Calculated properties

Within r2SCAN meta-GGA, lithium copper silver sulfide (Li4Cu3AgS4) (I-42m, No. 121) is found to have a cell volume (Z = 2) of 364.7 Å³.

LaMn2GeP (I4mm, No. 107) was studied in r2SCAN meta-GGA, where its volume of the unit cell (10 atoms) equals 187.2 Å³ and its volume per atom equals 18.72 Å³.

Within r2SCAN+rVV10, B2NAs (P-6m2, No. 187) is found to have a cell volume V (4 atoms) of 54.03 Å³.

Sn3N4 (I-43d) was studied in PBE+rVV10L, where its unit cell volume (28 atoms) equals 418.6 Å³ and its volume per atom equals 14.95 Å³.

Within GGA-PBE, barium hafnium bismuth bromide (Ba2Hf2Bi3Br3) (P-6m2, No. 187) is found to have a cell volume of 345.9 Å³ and a number of atoms in the cell of 10.

CdTl2SiSe4 (I-42m, No. 121) was studied in r2SCAN meta-GGA, where its unit cell volume (Z = 2) equals 440.8 Å³.

Within r2SCAN meta-GGA, K2PuW3O12 (R-3m) is found to have a cell volume V (hexagonal axes, Z = 3) of 875.9 Å³.

Within rVV10, Ge3S2I2 (C2/m, No. 12) is found to have a unit cell volume (Z = 2) of 401.5 Å³.

Within r2SCAN meta-GGA, scandium chromium silicide (Sc2Cr3Si4) (P41212, No. 92) is found to have a cell volume V of 521.6 Å³ and a number of atoms in the cell of 36.

Within GGA-PBEsol, CsCl-type BeCo is found to have a unit cell volume (Z = 1) of 16.88 Å³.

magnesium cadmium telluride (MgCdTe2) (Pmc21, No. 26) was studied in r2SCAN+D4, where its unit cell volume equals 272.9 Å³, its number of formula units Z equals 2 and its volume per atom equals 34.12 Å³.

samarium molybdenum oxide (Sm6MoO12) (R-3, No. 148) was studied in HSE06 hybrid DFT, where its cell volume V (hexagonal axes) equals 822.5 Å³, its number of atoms in the cell equals 57 and its volume per atom equals 14.43 Å³.

Within GGA-PBEsol, B2 ruthenium aluminide (Pm-3m, No. 221) is found to have a volume of the unit cell of 26.33 Å³ and a number of formula units Z of 1.

Within r2SCAN meta-GGA, Ca2NCl (R-3m) is found to have a unit cell volume (hexagonal axes, Z = 3) of 227.2 Å³.

KReO4 (I41/a) was studied in r2SCAN+rVV10, where its unit-cell volume equals 391.7 Å³ and its number of atoms in the cell equals 24.

zirconium ruthenium oxide (ZrRuO4) (P21/c, No. 14) was studied in r2SCAN meta-GGA, where its unit cell volume equals 804.2 Å³ and its number of atoms in the cell equals 72.

intermetallic LiVPtCd (F-43m, No. 216) was studied in TM, where its cell volume equals 236.7 Å³ and its number of atoms in the cell equals 16.

B2 iron monosilicide was studied in GGA-PBEsol, where its cell volume V equals 20.35 Å³ and its number of formula units Z equals 1.

gold copper chloride (AuCuCl6) (R-3, No. 148) was studied in GGA-PBEsol, where its volume of the conventional unit cell (hexagonal axes) equals 522.2 Å³, its number of atoms in the cell equals 24 and its volume per atom equals 21.76 Å³.

sodium copper indium selenide (NaCuIn2Se4) (Fmm2, No. 42) was studied in PBEsol+D3(BJ), where its volume of the unit cell equals 827.7 Å³ and its number of atoms in the cell equals 32.

kotulskite (palladium monotelluride) (P63/mmc, No. 194) was studied in DFT-LDA, where its unit cell volume equals 81.69 Å³, its number of atoms in the cell equals 4 and its volume per atom equals 20.42 Å³.

Within optB86b-vdW, AsSeS (C2/m) is found to have a cell volume V of 269.0 Å³ and a number of formula units Z of 4.

Within MACE-MPA-0 (machine-learned potential), intermetallic Fe7IrMnNi5 (P4mm, No. 99) is found to have a volume of the conventional unit cell of 163.3 Å³ and a number of atoms in the cell of 14.

Within r2SCAN meta-GGA, beta′-AgCd is found to have a unit cell volume of 37.42 Å³ and a number of atoms in the cell of 2.

Within GGA-PBE, copper indium oxide (CuIn2O4) (Fd-3m, No. 227) is found to have a volume of the conventional unit cell of 739.1 Å³ and a number of formula units Z of 8.

Within r2SCAN meta-GGA, lanthanum silver oxide (La3AgO5) (I4132, No. 214) is found to have a cell volume V (72 atoms) of 1375 Å³.

RbKSc2As2O (I4mm) was studied in GGA-PBEsol, where its volume of the conventional unit cell (Z = 2) equals 326.8 Å³.

barium silver gold fluoride (BaAgAuF6) (C2, No. 5) was studied in GGA-PBEsol, where its unit-cell volume equals 307.3 Å³ and its number of atoms in the cell equals 18.

YScB4N6 (Cm) was studied in GGA-PBEsol, where its unit cell volume equals 194.7 Å³, its number of atoms in the cell equals 24 and its volume per atom equals 8.112 Å³.

titanium zirconium carbide (Ti2ZrC3) (I4/mmm, No. 139) was studied in DFT-LDA, where its volume of the unit cell equals 128.6 Å³ and its number of atoms in the cell equals 12.

Within r2SCAN meta-GGA, intermetallic YCu4Al8 (I4/mmm, No. 139) is found to have a unit cell volume (Z = 2) of 389.2 Å³.

KLi3TiO4 (P-1) was studied in r2SCAN meta-GGA, where its conventional cell volume equals 421.6 Å³, its number of atoms in the cell equals 36 and its volume per atom equals 11.71 Å³.